Simulation summary

## tetragonal TiMnCo₂Ir₂Al₂ in P-4m2
DFT-r2SCAN results
log-log slope of magnetic moment versus volume: 0.89
hydrostatic bulk modulus: 206 GPa

## rhombohedral VMnCo₄Ga₂ in R-3m
DFT-r2SCAN results
log-log slope of magnetic moment versus volume: 1.03
hydrostatic bulk modulus: 188 GPa

## tetragonal YMnNiGe₂ in I-4m2
DFT-r2SCAN results
log-log slope of magnetic moment versus volume: 0.41
hydrostatic bulk modulus: 111 GPa

## rhombohedral Fe₂Ir₃ in R-3m
DFT-r2SCAN results
log-log slope of magnetic moment versus volume: 0.80
hydrostatic bulk modulus: 273 GPa

## tetragonal VCrPt₆ in P4/mmm
DFT-r2SCAN results
log-log slope of magnetic moment versus volume: 1.21
hydrostatic bulk modulus: 247 GPa

## FePd5Cu4 in P4/mmm
DFT-r2SCAN results
log-log slope of magnetic moment versus volume: 0.15
hydrostatic bulk modulus: 174 GPa

## LaY3Co8 in R3m
DFT-r2SCAN results
log-log slope of magnetic moment versus volume: 1.15

## rhombohedral La₆NbO₁₂ in R-3
DFT-r2SCAN results
log-log slope of magnetic moment versus volume: 0.31
hydrostatic bulk modulus: 135 GPa

## GdCuIn in P-62m
DFT-r2SCAN results
log-log slope of magnetic moment versus volume: 0.03
hydrostatic bulk modulus: 80.0 GPa

## tetragonal Y₈Sn₅Sb in I-4
DFT-r2SCAN results
log-log slope of magnetic moment versus volume: 1.48
hydrostatic bulk modulus: 64.2 GPa

## NiRhPdGa in F-43m
DFT-r2SCAN results
log-log slope of magnetic moment versus volume: 0.98
hydrostatic bulk modulus: 201 GPa

## cubic NbMn₄Ir in F-43m
DFT-r2SCAN results
log-log slope of magnetic moment versus volume: 1.87
hydrostatic bulk modulus: 105 GPa